Simulation summary

orthorhombic Ag13Al3 [Amm2, orthorhombic] | r2SCAN | E_hull 35 meV/atom | atomization energy per atom 3.03 eV/atom | density of states at the Fermi energy 0.29 per eV per atom | bare electronic specific heat coefficient γ 11.0 mJ/(mol K²) | theoretical density 9.14 g/cm^3
tetragonal NiRh9V2 [P4/mmm, tetragonal] | r2SCAN | E_hull 19 meV/atom | atomization energy per atom 5.52 eV/atom | density of states at the Fermi energy 0.89 per eV per atom | bare electronic specific heat coefficient γ 25.3 mJ/(mol K²) | theoretical density 11.29 g/cm^3
tetragonal La2MgP2 [P4/mbm, tetragonal] | r2SCAN | E_hull 123 meV/atom | atomization energy per atom 4.60 eV/atom | density of states at the Fermi energy 0.12 per eV per atom | bare electronic specific heat coefficient γ 1.45 mJ/(mol K²) | theoretical density 4.95 g/cm^3
monoclinic SSc6Te2 [C2/m, monoclinic] | r2SCAN | E_hull 2 meV/atom | atomization energy per atom 4.61 eV/atom | density of states at the Fermi energy 0.71 per eV per atom | bare electronic specific heat coefficient γ 15.03 mJ/(mol K²) | theoretical density 4.66 g/cm^3 | E_form (SOC) -1.084 eV/atom
orthorhombic GaZr5 [Cmmm, orthorhombic] | r2SCAN | E_hull 70 meV/atom | atomization energy per atom 5.41 eV/atom | density of states at the Fermi energy 1.10 per eV per atom | bare electronic specific heat coefficient γ 15.60 mJ/(mol K²) | theoretical density 6.76 g/cm^3
monoclinic BiSe2Sn4Te [P2/m, monoclinic] | r2SCAN+rVV10 | E_hull 95 meV/atom | atomization energy per atom 3.25 eV/atom | density of states at the Fermi energy 0.45 per eV per atom | bare electronic specific heat coefficient γ 8.48 mJ/(mol K²) | theoretical density 7.00 g/cm^3 | E_form (SOC) -0.206 eV/atom
Ba6AgN [R-3] | r2SCAN | E_hull 61 meV/atom | atomization energy per atom 2.72 eV/atom | density of states at the Fermi energy 0.78 per eV per atom | bare electronic specific heat coefficient γ 14.80 mJ/(mol K²) | theoretical density 4.16 g/cm^3
tetragonal CCoPtSc2 [P4/mmm, tetragonal] | r2SCAN | E_hull 51 meV/atom | atomization energy per atom 5.95 eV/atom | density of states at the Fermi energy 0.43 per eV per atom | bare electronic specific heat coefficient γ 5.05 mJ/(mol K²) | theoretical density 7.97 g/cm^3 | E_form (SOC) -0.718 eV/atom
hexagonal Au2Ga3Mg3Rh [P-62m, hexagonal] | r2SCAN | E_hull 8 meV/atom | atomization energy per atom 3.41 eV/atom | density of states at the Fermi energy 0.33 per eV per atom | bare electronic specific heat coefficient γ 6.93 mJ/(mol K²) | theoretical density 8.52 g/cm^3 | E_form (SOC) -0.541 eV/atom
Y4Sn2C [I4/mmm] | r2SCAN | E_hull 0.0 meV/atom | atomization energy per atom 5.21 eV/atom | density of states at the Fermi energy 0.07 per eV per atom | bare electronic specific heat coefficient γ 1.05 mJ/(mol K²) | theoretical density 5.49 g/cm^3 | E_form (SOC) -0.837 eV/atom
SrMgAl2Sn [Imm2] | r2SCAN | E_hull 84 meV/atom | atomization energy per atom 3.11 eV/atom | density of states at the Fermi energy 0.29 per eV per atom | bare electronic specific heat coefficient γ 3.40 mJ/(mol K²) | theoretical density 3.77 g/cm^3 | E_form (SOC) -0.317 eV/atom
orthorhombic InScZn2 [Amm2, orthorhombic] | r2SCAN | E_hull 77 meV/atom | atomization energy per atom 2.65 eV/atom | density of states at the Fermi energy 0.35 per eV per atom | bare electronic specific heat coefficient γ 3.24 mJ/(mol K²) | theoretical density 6.56 g/cm^3